| compound | symmetry | system | method | result | measured |
|---|---|---|---|---|---|
| VAu$_{3}$Se$_{4}$ | P$\bar{4}$3m | - | WC | calculated minimum direct band gap 0.763 eV | - |
| Ba2ZrTiSe6 | Fm-3m | - | BLYP | lowest q = 0 optical phonon frequency ν$_{opt}$ (minus sign if imaginary) -66.35 cm^-1 | - |
| Sn$_{2}$Pt$_{6}$B | C2/m | - | r2SCAN meta-GGA | volume-normalized absorption cross section of a small nanosphere in water (400–700 nm) 12 μm²/μm³; volume-normalized absorption cross section of a small nanosphere in water (700–1350 nm) 4.3 μm²/μm³ | - |
| WNb$_{3}$ | Immm | - | r2SCAN-L | density of states within about 0.2 eV of the Fermi energy 1.076 states/eV per atom; ⟨v$_{F}$⟩ 4.716 10⁵ m/s | - |
| W$_{2}$TiO$_{7}$ | P$\bar{1}$ | - | r2SCAN+U+rVV10 | atomic volume 11 Å³/atom | - |
| Bi$_{2}$Se | P$\bar{3}$m1 | - | r2SCAN+rVV10 | bulk modulus 37 GPa | - |
| AgGdSrTe$_{3}$ | Cmcm | - | r2SCAN+rVV10 shifted to the HSE06 gap | calculated absorption onset relative to the band gap 0.35 eV; absorption threshold for vertical transitions at α = 10 μm⁻¹ 2.50 eV; α at 589 nm (direct transitions only) 2.9 per μm; η$_{max}$ of an ideal 0.5 μm thick solar cell (direct transitions only) 19.7 % | - |
| BaSiN$_{2}$ | Cmce | H interstitial defect (H$_{i}$), in the growth that favours it most | r2SCAN with HSE06 band edges | formation energy (charge +1, Fermi level at VBM) -0.49 eV; formation energy (charge 0, Fermi level at VBM) 2.79 eV; formation energy (charge -1, Fermi level at VBM) 4.55 eV | - |
| ZnPd$_{4}$Ti$_{4}$ | I4/mmm | - | r2SCAN meta-GGA | d$_{NN}$(Ti–Pd) 2.75 Å; d$_{NN}$(Pd–Zn) 2.77 Å | - |
| Na$_{3}$Y$_{3}$B$_{4}$O$_{12}$ | P6$_{3}$mc | (11$\bar{2}$0) facet | r2SCAN+rVV10 | γ$_{surf}$ 1.0 J m⁻² | - |
| Ni2PdTiO6 | R3 | - | r2SCAN+U | conduction-band effective mass 1.70 m0 | - |
| GaIr$_{3}$Hf$_{3}$Ge$_{2}$ | P$\bar{6}$2m | - | r2SCAN meta-GGA | Hf 5d orbital occupancy per atom 3.0; mean energy of the filled hafnium 5d states measured from the Fermi level -3.19 eV; Ir 5d orbital occupancy per atom 8.0; mean energy of the filled iridium 5d states measured from the Fermi level -3.52 eV; Ga 4s orbital occupancy per atom 1.1; mean energy of the filled gallium 4s states measured from the Fermi level -8.02 eV | - |
| In$_{3}$Pd$_{2}$Dy$_{3}$ | Cmcm | - | r2SCAN+rVV10 | ρ 9.38 g/cc; signed distance to the hull of all other phases (positive above) 100 meV/atom; N(E$_{F}$) 0.70 per eV per atom | - |
| LuNiAs | P63/mmc | - | OFR2 | atomic volume 17 Å³/atom | - |
| Si0.5Ge0.5 | Fd-3m | random alloy | HSE06 hybrid DFT | calculated E$_{g}$ 1.1 eV | Si0.5Ge0.5 (alloy, amorphous): optical gap 1.45 eV (film, hydrogenated a-Si,Ge:H, about 50 at.% Ge, glow discharge, Tauc plot) |
| AlIr$_{2}$B | Cmcm | - | r2SCAN meta-GGA | ρ 14.35 g/cc; average nearest-neighbor distance ⟨d$_{NN}$⟩ 2.290 Å; cell length a 2.873 Å; b lattice parameter 12.09 Å; c-axis length 5.626 Å; average distance from the Al site to its 13 nearest neighbors 2.709 Å | - |
| ZrVZn4 | F-43m | - | r2SCAN with spin–orbit coupling | orbital moment of V for a-axis magnetisation -0.036 μB | - |
| Zr$_{2}$MgYSrN$_{5}$ | R3m | - | r2SCAN meta-GGA | shear modulus 110 GPa; elastic modulus 272 GPa | - |
| AmFrO$_{2}$ | P6$_{3}$/mmc | - | r2SCAN meta-GGA | magnetization 0.85 T; spin polarization ratio at the Fermi level 100 % | - |
| Ir$_{2}$Y$_{5}$O$_{12}$ | C2/m | (001) facet, half a plane of Ir termination above 2 O | r2SCAN meta-GGA | Δz of surface Ir (positive away from the slab center) -0.86 Å | - |
| Ga$_{2}$MgSiN$_{4}$ | I$\bar{4}$2m | Tm incorporated on the Mg sublattice (Tm$_{Mg}$), in the growth that favours it most | r2SCAN with HSE06 band edges | formation energy (charge +1, Fermi level at VBM) -1.49 eV; formation energy (charge 0, Fermi level at VBM) 2.66 eV | - |
| Pd$_{2}$Ni$_{3}$Nb | Cmmm | - | r2SCAN meta-GGA | product of resistivity and electron mean free path along the least favourable axis 19.8 ×10⁻¹⁶ Ω m² | - |
| RhCo$_{3}$Zr$_{4}$ | Pm | (001) facet, half a plane of Co termination above Rh | r2SCAN meta-GGA | vacuum work function 4.3 eV | - |
| CrScP | P$\bar{6}$2m | - | r2SCAN meta-GGA | DOS at the Fermi level 0.48 per eV per atom | - |